Compound	Space group	Functional	Binding energy Eb of the Frohlich hole polaron [meV]	Electron Fröhlich polaron binding energy [meV]
Ga3AlP4	P-43m	DFT-r2SCAN	13	11
cubic ordered Ga0.875Al0.125As	F-43m	DFT-r2SCAN	6	2